DFT results

r2SCAN+rVV10 run on chalcanthite (CuSO4·5H2O) finished: unit cell volume (Z = 2) = 346.9 Å³
r2SCAN+rVV10 run on TiMgCs2O4 (Pca2_1) finished: unit cell volume = 1192 Å³, number of formula units Z = 8
r2SCAN+U run on Li5V3O8 (C2/m) finished: volume of the unit cell (Z = 2) = 273.0 Å³, volume per atom = 8.530 Å³
DFT (PBE) run on Yb (Fm-3m) (remark: doubtful) finished: conventional cell volume = 138.6 Å³, number of atoms in the cell = 4, volume per atom = 34.66 Å³
DFT (PBEsol) run on Co3RuGe3Si (R3) finished: unit-cell volume (hexagonal axes) = 294.1 Å³, number of formula units Z = 3
SevenNet-0+D3(BJ) (machine-learned potential) run on SnZrHf2S8 (I-42m) finished: volume of the conventional unit cell = 484.9 Å³, number of formula units Z = 2, volume per atom = 20.20 Å³
PET-MAD-S 1.6 (machine-learned potential) run on Ta3ZrSi4 (Pm) finished: cell volume V = 124.6 Å³, number of formula units Z = 1, volume per atom = 15.57 Å³
r2SCAN meta-GGA run on Au2ScCsSb2 (P6_3/mmc) finished: unit cell volume (Z = 2) = 350.3 Å³, volume per atom = 29.19 Å³
DFT (PBEsol) run on BaPo (Fm-3m) finished: volume of the conventional unit cell (Z = 4) = 354.7 Å³
r2SCAN meta-GGA run on Nb2ZrTaW4Si4 (Amm2) finished: conventional cell volume (Z = 2) = 372.3 Å³
DFT (PBEsol) run on Mg2Ba3 (P4/mmm) finished: unit cell volume = 432.9 Å³, number of formula units Z = 2
HSE06 hybrid DFT run on SnPb4SSe4 (I4/m) finished: volume of the unit cell = 568.2 Å³, number of atoms in the cell = 20